Computed values

We ran PBE on lead pyrophosphate in No. 12 and found that its magnetic moment per formula unit is 0.00 μB.
When Tl3Cu2O4Br in No. 123 is calculated with r²SCAN+rVV10, the magnetic moment per formula unit is 0.00 μB.
We ran r2SCAN on samarium(III) telluride in No. 62 (remark: 4f moments left out) and found that its magnetic moment per formula unit is 0.00 μB.
When ScHf2ZrN4 in P4/mmm is calculated with r2SCAN, the magnetic moment per formula unit is 0.00 μB.
We ran PBEsol on Co4Mn3Al in Im-3m and found that its magnetic moment per formula unit is 11.98 μB.
When CaMn3Si2 in P6/mmm is calculated with r2SCAN, the magnetic moment per formula unit is 0.00 μB.
When RuSF2 in No. 166 is calculated with r²SCAN+rVV10, the magnetic moment per formula unit is 0.00 μB.
When LiGd2AuO6 in P21/c is calculated with PBE, the magnetic moment per formula unit is 0.00 μB.
When cobalt(II) iodide in No. 164 is calculated with LDA (VWN) (remark: other calculations of this phase find no net moment), the magnetic moment per formula unit is 1.00 μB.
We ran r2SCAN on Lu4Pd2N in No. 227 and found that its magnetic moment per formula unit is 0.00 μB.
We ran r²SCAN+rVV10 on ThRhSn in No. 189 and found that its magnetic moment per formula unit is 0.00 μB.
We ran PBE on GaSi2Te in No. 164 and found that its magnetic moment per formula unit is 0.00 μB.